According to r2SCAN+SOC, CsK₃H₄ (cesium potassium hydride) (I4/mmm) has a valence-band spin-splitting energy of 0.00 meV, an α (VB spin splitting) of 0.00 eV Å, a SOC-induced conduction-band spin splitting of 0.00 meV and a SOC-induced spin-splitting parameter α (conduction band) of 0.00 eV Å.